Calculated properties

According to DFT-PBEsol, Heusler GaNbRu2 [Fm-3m] has a formation energy of -0.50 eV/atom.
According to DFT-PBEsol, monoclinic As2Ga5InN4 [Cm] (+1.5% uniaxial strain along [010]) has a calculated band gap of 0.00 eV.
According to DFT-PBEsol, ZnGeN2 [R-3m] has a mean electron effective mass of 0.43 m_e.
According to DFT-PBEsol, scheelite CrLuO4 has a formation energy of -2.61 eV/atom.
According to DFT-PBE, GaSb has a volume of 30.0 Å³/atom.
According to DFT-r2SCAN, trigonal C3HfW2 [P-3m1] has a density of 14.70 g/cm³, an energy above competing phases of 268 meV/atom, a cohesive energy of 7.74 eV/atom and a states at Fermi level of 0.44 per eV per atom.
According to DFT-r2SCAN, Rb3KPd2O4 [Pmm2] has a highest vibration at Γ, without the longitudinal shift of 524 cm⁻¹, a share of the strongest infrared line in the strength of all of 35 %, a strength of the strongest infrared line of 1400 km/mol per formula unit and a strength per volume of all the infrared lines of 22.73 km/mol per Å³.
At the DFT (LDA) level, rock-salt SrTe [Fm-3m] shows a shear modulus (Hill average) of 23.78 GPa, a Young's modulus (Hill average) of 59.40 GPa, an elastic constant C11 of 97.19 GPa, an elastic constant C12 of 10.55 GPa, an elastic constant C44 of 15.54 GPa and a highest zone-centre vibration of the computed cell of 135.1 cm⁻¹.
According to DFT-PBE, tetragonal Al2As2InN [I-4m2] has a lowest optical phonon at the zone centre (negative if imaginary) of 55.45 cm⁻¹.
At the DFT-r2SCAN level, CaOs4Sb12 skutterudite shows a volume of 24.2 Å³/atom.
At the DFT-PBEsol level, orthorhombic CaNaP [Pmc2_1] shows a Fröhlich coupling α of the electrons of 1.19, a binding of the electrons' large polaron of 38.6 meV, a Fröhlich coupling α of the holes of 1.60, a binding of the holes' large polaron of 52.2 meV, an electronic permittivity behind the polarons of 7.66 and a static permittivity behind the polarons of 17.3.
At the DFT-r2SCAN level, B2 YIn [Pm-3m] shows a density of 6.39 g/cm³, an energy above competing phases of 19 meV/atom and a states at Fermi level of 0.45 per eV per atom.